Calculated properties

compound & space group & case & theory & result \\
\hline
tetragonal Ir$_5$Pt$_3$ & P4/mmm, No. 123 & under 7.5 GPa & r²SCAN & lowest optical phonon at the zone centre (negative if imaginary) 52.57 cm⁻¹ \\
rhombohedral CoZrF$_6$ & R$\bar{3}$, No. 148 & under 3 GPa & GGA-PBEsol & lowest optical phonon at the zone centre (negative if imaginary) 117.9 cm⁻¹ \\
monoclinic LiZrAsO$_5$ & C2/c, No. 15 & - & r²SCAN & lowest optical phonon at the zone centre (negative if imaginary) -136.8 cm⁻¹; mean electronic relative permittivity 3.327; long-wavelength refractive index (mean over directions) 1.824 \\
tetragonal GeS$_2$ & I$\bar{4}$2d, No. 122 & - & MACE-MPA-0 (machine-learned potential) & lowest optical phonon at the zone centre (negative if imaginary) 84.71 cm⁻¹ \\